Crystal; Symmetry; Method; Vibrational contribution to the entropy at 50 K [J/(mol K)]; Vibrational contribution to the entropy at 100 K [J/(mol K)]; Vibrational contribution to the entropy at 200 K [J/(mol K)]; Vibrational contribution to the entropy at 298 K [J/(mol K)]; Vibrational contribution to the entropy at 600 K [J/(mol K)]; Vibrational contribution to the entropy at 1000 K [J/(mol K)]; experiment
montroydite (HgO); Pnma; r2SCAN+rVV10; 14.6; 31.0; 53.8; 69.8; 101.8; 126.6; standard entropy = 16.6 cal/(mol K) (298 K)
trirutile-type Bi2MgO6; -; r²SCAN; 12.6; 45.9; 117.9; 180.9; 316.8; 426.6; -